First-principles data

optB88-vdW gives monoclinic indium monoselenide (space group C2/m, #12) a volume of the conventional unit cell of 223.6 Å³ and a number of formula units Z of 4.

r2SCAN meta-GGA predicts that NbWCr₂ intermetallic (space group Fm3̄m, #225) has a unit cell volume of 225.8 Å³ and a number of atoms in the cell of 16.